DFT results

With DFT (r2SCAN), we obtain for HfMnRuIr [F-43m] a volume of the conventional unit cell (Z = 4) of 249.0 Å³.
With DFT (r2SCAN), we obtain for Li3SbO4 [I4/mmm] a volume of the conventional unit cell (16 atoms) of 145.8 Å³.